1. Ag$_{2}$Zr(SeO$_{3}$)$_{2}$F$_{2}$ (131) (#64), terminated by F over SeO$_{2}$, from the bulk band edges: HSE valence band maximum below the vacuum level 7.1 eV
2. YAuO (100) (#129), thickness t = 9.5 Å: r2SCAN+rVV10 valence band maximum below the vacuum level 3.9 eV
3. Li$_{2}$Tl$_{2}$GeTe$_{4}$ (010) (#42): r2SCAN+rVV10 valence band maximum below the vacuum level 4.8 eV
4. Sc$_{3}$WO$_{7}$ (110) (#20), terminated by a half-occupied layer of O over 2 O, 2 Sc, 2 Sc, 2 O, 2 O and 2 O, from the bulk band edges: r2SCAN+U valence band maximum below the vacuum level 5.3 eV
5. Zn$_{2}$GeSiP$_{4}$ (001) (#82), terminated by a half-occupied layer of P over ZnGe, from the bulk band edges: HSE valence band maximum below the vacuum level 5.9 eV
6. FrRbCu$_{2}$Te$_{2}$ (010) (#8), thickness t = 6.5 Å: r²SCAN valence band maximum below the vacuum level 3.9 eV
7. MgSnF$_{4}$ (1$\bar{1}$0) (#2), terminated by a half-occupied layer of Sn$_{2}$F$_{2}$ over F, from the bulk band edges: r²SCAN valence band maximum below the vacuum level 6.3 eV
8. MgB$_{4}$ (210) (#62): r2SCAN+rVV10 valence band maximum below the vacuum level 4.4 eV
9. In$_{3}$AlP$_{4}$ (210) (#215), terminated by P over 2 In, from the bulk band edges: r²SCAN valence band maximum below the vacuum level 5.0 eV
10. Mg$_{2}$GeO$_{4}$ (001) (#70), thickness t = 8.1 Å: vdW-DF2 valence band maximum below the vacuum level 7.1 eV
11. CaFe2O4 (Pnma), (410) surface: r²SCAN valence band maximum below the vacuum level 4.2 eV
12. BaMgSbBr (102) (#129): r²SCAN valence band maximum below the vacuum level 4.3 eV
13. Fe$_{2}$P$_{2}$O$_{7}$ (010) (#2), terminated by 2 O over Fe, from the bulk band edges: r2SCAN+U valence band maximum below the vacuum level 5.7 eV
14. AgGeSbSe$_{3}$ (111) (#14): r²SCAN valence band maximum below the vacuum level 5.1 eV
15. α-Li$_{2}$O (311), thickness t = 9.7 Å: DFT-LDA valence band maximum below the vacuum level 4.5 eV
16. BaSnS$_{2}$ (100) (#14), terminated by S over Sn and S, from the bulk band edges: HSE valence band maximum below the vacuum level 6.3 eV